{"compound": "HfZrSe4", "space_group": "P21/m", "method": "PBE", "unit cell volume [Å³]": 283.1, "number of formula units Z": 2, "volume per atom [Å³]": 23.59}
{"compound": "VW4Si3", "space_group": "I4/mcm", "method": "r²SCAN", "unit cell volume [Å³]": 445.9, "number of formula units Z": 4}
{"compound": "Cu5Pd", "space_group": "R32", "method": "SevenNet-l3i5 (machine-learned potential)", "unit cell volume (hexagonal axes, Z = 3) [Å³]": 225.2, "volume per atom [Å³]": 12.51}
{"compound": "Pb5CdS6", "space_group": "C2/m", "method": "r²SCAN+rVV10", "unit cell volume (24 atoms) [Å³]": 604.6, "volume per atom [Å³]": 25.19}
{"compound": "β-tin Si", "space_group": "I41/amd", "method": "SCC-DFTB (tight binding)", "unit cell volume (4 atoms) [Å³]": 66.43}
{"compound": "MgZnAl2GeTe3", "space_group": "Pc", "method": "HSE06", "unit cell volume (Z = 2) [Å³]": 468.5}
{"compound": "CaPt5", "space_group": "P6/mmm", "method": "PBE", "unit cell volume [Å³]": 111.2, "number of formula units Z": 1}
{"compound": "Ga3NPAs", "space_group": "P3m1", "method": "PBEsol", "unit cell volume (6 atoms) [Å³]": 107.4}
{"compound": "Sr2O(CN2)", "space_group": "R-3m", "method": "rev-vdW-DF2", "unit cell volume (hexagonal axes, Z = 3) [Å³]": 302.8}
{"compound": "wurtzite BAs", "space_group": "P63mc", "method": "GFN1-xTB (tight binding)", "unit cell volume (4 atoms) [Å³]": 52.26, "volume per atom [Å³]": 13.07}
{"compound": "NaMo2P4H", "space_group": "P21/m", "method": "r²SCAN+rVV10", "unit cell volume [Å³]": 246.2, "number of atoms in the cell": 16}
{"compound": "TaWSe3Te", "space_group": "Pm", "method": "BEEF-vdW", "unit cell volume (6 atoms) [Å³]": 144.9, "volume per atom [Å³]": 24.16}
{"compound": "In4NP2Sb", "space_group": "P-4m2", "method": "SevenNet-l3i5 (machine-learned potential)", "unit cell volume [Å³]": 202.6, "number of atoms in the cell": 8, "volume per atom [Å³]": 25.32}
{"compound": "Mn2AuIn", "space_group": "P4/mmm", "method": "LDA", "unit cell volume [Å³]": 61.94, "number of formula units Z": 1}
{"compound": "La4GePTe2", "space_group": "P2/m", "method": "PBEsol", "unit cell volume (8 atoms) [Å³]": 243.1}
{"compound": "MnVF6", "space_group": "R-3", "method": "r²SCAN", "unit cell volume (hexagonal axes, 24 atoms) [Å³]": 300.1, "volume per atom [Å³]": 12.51}
{"compound": "Sr3Sn4Se7", "space_group": "P21/c", "method": "r²SCAN+rVV10", "unit cell volume (Z = 4) [Å³]": 1622}
{"compound": "Na2Ga2OSe3", "space_group": "C2", "method": "PBEsol", "unit cell volume (Z = 2) [Å³]": 353.2}
{"compound": "PrGaO3", "space_group": "Pnma", "method": "r²SCAN", "unit cell volume [Å³]": 233.8, "number of atoms in the cell": 20, "volume per atom [Å³]": 11.69}
{"compound": "V3Ru4Zn", "space_group": "R-3m", "method": "r²SCAN", "unit cell volume (hexagonal axes, Z = 3) [Å³]": 318.3}
{"compound": "CsCdInTe3", "space_group": "C2/c", "method": "PBEsol", "unit cell volume (Z = 16) [Å³]": 3804}
{"compound": "Y2GaGe2", "space_group": "C2/m", "method": "r²SCAN", "unit cell volume (10 atoms) [Å³]": 215.0}
{"compound": "zinc-blende GaP", "space_group": "F-43m", "method": "GFN1-xTB (tight binding)", "unit cell volume [Å³]": 180.5, "number of formula units Z": 4}
{"compound": "GaAl2PBi2", "space_group": "P3m1", "method": "LDA", "unit cell volume [Å³]": 161.6, "number of atoms in the cell": 6}
{"compound": "Ba2AlNbO6", "space_group": "P4/mmm", "method": "PBEsol", "unit cell volume [Å³]": 126.8, "number of formula units Z": 1}
{"compound": "B2 MgAg", "space_group": "Pm-3m", "method": "BEEF-vdW", "unit cell volume (2 atoms) [Å³]": 38.30, "volume per atom [Å³]": 19.15}
{"compound": "Al2WO6", "space_group": "Pbcn", "method": "r²SCAN+U", "unit cell volume (36 atoms) [Å³]": 342.0}
{"compound": "Cu2BiAlSe4", "space_group": "I-42m", "method": "PBEsol", "unit cell volume (16 atoms) [Å³]": 384.2, "volume per atom [Å³]": 24.01}
{"compound": "Cd4Br3Cl5", "space_group": "P-3m1", "method": "HSEsol", "unit cell volume [Å³]": 1361, "number of formula units Z": 4}
{"compound": "Sn2Zn2S2TeSe", "space_group": "Pm", "method": "rev-vdW-DF2", "unit cell volume (8 atoms) [Å³]": 207.3}
{"compound": "Ga6NP2As3", "space_group": "Cm", "method": "r²SCAN", "unit cell volume (24 atoms) [Å³]": 473.7, "volume per atom [Å³]": 19.74}
{"compound": "TiNbGe", "space_group": "P4/nmm", "method": "r²SCAN", "unit cell volume (6 atoms) [Å³]": 98.34, "volume per atom [Å³]": 16.39}